Simulation summary

crystal & symmetry & case & functional & result \\
\hline
C2 Cu1 K1 O6 & No. 148 & - & r²SCAN & electric field gradient V$_{zz}$ at K -3.79 ×10²¹ V/m²; asymmetry parameter of the electric field gradient at K 0.00; magnitude of the K quadrupole coupling constant 5.52 MHz; highest zero-field quadrupole resonance frequency of the K nuclei 2.76 MHz; electric field gradient V$_{zz}$ at Cu -0.42 ×10²¹ V/m²; asymmetry parameter of the electric field gradient at Cu 0.00 \\
CuMgO2 & I41/amd & - & r²SCAN+U & Curie-Weiss temperature θ$_{CW}$ 20 K \\
Ba2TmInSe5 & Cmc21 & at 600 K & r²SCAN+rVV10 & median group velocity of heat-carrying phonons along the direction of lowest thermal conductivity 1.3 km/s; median phonon scattering time for heat-carrying modes in the direction of poorest heat conduction 11 ps \\
Fe2 Hf1 Sb1 & No. 225 & - & r²SCAN & plasma frequency ω$_p$ 3.42 eV; √⟨v_F²⟩ 4.92 ×10⁵ m/s; ρλ 21.8 ×10⁻¹⁶ Ω m² \\
As3 La4 O2 Sr2 & No. 139 & - & r²SCAN+rVV10 & Sr 4d partial density of states at the Fermi level per eV per Sr atom 0.040; La 5d partial density of states at the Fermi level per eV per La atom 0.45; La 4f partial density of states at the Fermi level per eV per La atom 0.054; As 4s partial density of states at the Fermi level per eV per As atom 0.001; As 4p partial density of states at the Fermi level per eV per As atom 0.022; O 2p partial density of states at the Fermi level per eV per O atom 0.010 \\
Cd1 F6 Ni1 Pb1 & No. 163 & - & HSE & theoretical smallest valence-to-conduction band separation at the same k-point 5.45 eV; theoretical energy gap including spin-orbit interaction 5.06 eV \\
Hf1 O8 Sn3 & No. 51 & - & r²SCAN & magnetization M 0.00 μB/atom \\
Nb1 O7 P2 & No. 4 & temperature: 300 K & r²SCAN & cutoff frequency for 50% of the phonon heat transport in 100 nm grains 68 cm^-1; cutoff frequency for 90% of the phonon heat transport in 100 nm grains 231 cm^-1 \\